Calculations on PbGe7 (P3m1) with GGA-PBE yield a unit-cell volume (8 atoms) of 208.5 Å³ and a volume per atom of 26.06 Å³.

With GGA-PBEsol, we obtain for SrBiAsS6 (P312) a unit-cell volume (Z = 1) of 227.1 Å³.

Calculations on Cs2SnP2 (Ibam) with GGA-PBEsol yield a unit-cell volume (20 atoms) of 723.7 Å³.

With r²SCAN, we obtain for the Ag-Au compound Ag₃Au₅ (Amm2) a unit-cell volume (Z = 2) of 279.4 Å³.

Calculations on Au8Zn2Sn (C2/m) with GGA-PBEsol yield a unit-cell volume of 374.4 Å³ and a number of atoms in the cell of 22.

Calculations on NaCl-type sodium iodide with r²SCAN+D3 yield a unit-cell volume (Z = 4) of 261.0 Å³.

With HSE, we obtain for barium copper gold silicide (Ba₄CuAuSi₆) (Fmm2) a unit-cell volume of 1235 Å³ and a number of atoms in the cell of 48.

With GGA-PBEsol, we obtain for RbAu (Cmcm) a unit-cell volume of 277.8 Å³ and a number of atoms in the cell of 8.